First-principles data

derived from DFT (r2SCAN) predicts that VAg₂Cs₄PS₈ (space group P-1) has a band gap of the r2SCAN starting point for G0W0 of 1.71 eV.
derived from DFT (r2SCAN) gives Li7Zr2O9 (space group Cm) a band gap of the r2SCAN starting point for G0W0 of 2.91 eV.
derived from DFT (r2SCAN) gives BaCd2O3 (space group Pmmn) a band gap of the r2SCAN starting point for G0W0 of 1.02 eV.